Computed values

1. GaSe2 (space group P-1): r2SCAN+rVV10 energy above the convex hull 105 meV atom⁻¹, E_coh 3.29 eV/atom, ρ 4.73 g/cm³
2. Lu2CrH6 (space group No. 225): r2SCAN energy above the convex hull 69 meV atom⁻¹, E_coh 3.45 eV/atom, ρ 8.65 g/cm³